First-principles data

r²SCAN with HSE06 band edges predicts that a magnesium dopant on a scandium site in ordered Sc0.125Al0.875N in #8 (in the growth that favours it most) (remark: further charges may be stable) has an energy of formation for net charge -1 with the electron chemical potential at the VBM of 2.00 eV.
r2SCAN meta-GGA gives Ir3LaB2 in #191 an average imaginary part of the interband relative permittivity (800–2500 nm) of 23.
r2SCAN meta-GGA gives ordered Cs0.25K0.25Na0.5MgBi in #107 an atomic volume of 34.3 A^3/atom.
r²SCAN with HSE06's shift gives a-SiO2-Li2O-Al2O3-B2O3 (molar ratio 63:17.1:14.4:5.5) (remark: a learned potential made the glass) a computed optical gap E_opt from Tauc extrapolation of 6.834 eV and a RI at 633 nm of 1.516.
HSE06 hybrid DFT gives the (011) surface plane of AuCuF4 in #2 (a half-occupied layer of Cu termination above F, from the bulk band edges) a surface EA of 6.27 eV.
r2SCAN meta-GGA gives SnGa2La6 in #71 a G-modulus of 14.1 GPa, a modulus of elasticity in tension of 37.5 GPa, a Poisson ratio of 0.33, a volumetric mass density of 6.18 g cm⁻³ and a bulk modulus (K) of 36.4 GPa.
r2SCAN meta-GGA predicts that SnZn3La4 in #166 has a N(EF) of 1.07 per eV per atom.
r2SCAN meta-GGA gives Ti3W in Cmcm a reflectance at 450 nm of 47 %, a reflectance at 550 nm of 48 %, a reflectance at 633 nm of 53 % and a reflectance at 650 nm of 55 %.
r2SCAN meta-GGA predicts that LaBa2F8 in #71 has an average Bader volume of Ba of 22.0 Å³, an average Bader volume of La of 17.6 Å³ and an average Bader volume of F of 13.4 Å³.
r²SCAN+rVV10 predicts that P6/mmm SrPd5(0001) on Fm-3m Cu(111), fit 3 has a W_sep of 3.36 J m-2, a shortest interfacial contact distance of 2.41 angstrom and a contact potential difference Φ(SrPd5) − Φ(Cu) of 0.155 eV.
r2SCAN meta-GGA predicts that IrRhSr2O8 in #2 has a Néel transition temperature of 8.9 K, a T_ord (mean field) of 14 K, a Weiss temperature of -19 K, a width of the magnon spectrum of 4.2 meV, a highest magnon speed of 3.0 km s⁻¹ and a minimum magnon velocity v_min of 0.76 km s⁻¹.
r2SCAN meta-GGA gives Ni2FeCr in #123 an average Bader volume of Cr of 10.6 Å³, an average Bader volume of Fe of 10.7 Å³ and an average Bader volume of Ni of 12.1 Å³.
r²SCAN+rVV10 gives C6H10N3O11P2Tb in #15 a conduction-band density-of-states effective mass of 8.2 m₀, an effective density of states at the conduction band edge at 300 K of 5.9e+20 per cm³, a CB1–CB2 separation of 0.00 eV, a hole effective mass mh* of 13 m₀, a m*_DOS,h of 12 m₀ and a NV (300 K) of 1e+21 per cm³.
Experimentally, BaBr2 (Pnma) has a bulk modulus of 38.6 GPa. Experimentally, BaBr2 (orthorhombic, Pnma) has a density of 4.781 g/cm³ (298 K). r²SCAN+rVV10 predicts that hexagonal barium bromide has a G-modulus of 14.5 GPa, a modulus of elasticity in tension of 38.0 GPa, a Poisson ratio of 0.31, a volumetric mass density of 4.92 g cm⁻³, a bulk modulus (K) of 33.1 GPa and a universal anisotropy index (5G_V/GR + KV/KR − 6) of 0.13.
r²SCAN+rVV10 predicts that AuCeBr6 in #12 has a band center ε_4p − E_VBM of occupied Br states of -2.40 eV.
r2SCAN meta-GGA gives PtPd4Fe3 in #51 a platinum site moment of 0.34 Bohr magnetons.
HSE06 hybrid DFT gives InSnRbBr2Cl4 in #5 a formation energy from the elements of -1.32 eV/atom.
r2SCAN meta-GGA gives ZrOs in Pm-3m a Zr-projected ⟨ωph⟩ of 199 cm-1 and an Os-projected ⟨ωph⟩ of 135 cm-1.
r2SCAN meta-GGA predicts that Pd5B in #14 has an elastic constant C46 of -2.3 GPa.
r2SCAN meta-GGA predicts that Fe6Y2Sr4O15 in #42 has a Weiss temperature of -855 K.
As measured, SnS (Pnma) has a density of 5.16 g/cm³ (herzenbergite, measured specific gravity) and a cohesive energy of 682 kJ/mol, or 3.53 eV per atom (heats of formation). r²SCAN+rVV10 predicts that alpha-tin monosulfide in #62 has a volumetric mass density of 5.10 g cm⁻³, an E_hull (compound itself excluded from the hull) of -87 meV atom⁻¹ and a cohesive energy of 3.79 eV/atom.
r2SCAN meta-GGA predicts that Ga3Cr4Zr2N3 in #15 has a product of resistivity and electron mean free path along the least favourable axis of 88.9 ×10⁻¹⁶ Ω m².
r2SCAN meta-GGA predicts that V3Mn2Fe in P4/mmm has a product of resistivity and electron mean free path along the least favourable axis of 13.0 ×10⁻¹⁶ Ω m² and a spin polarization of the current of 82 %.
SCAN0 gives Zn2MgSeTe2 in #156 (+1.2% uniaxial strain along [0001]) a computed min. direct gap of 2.295 eV.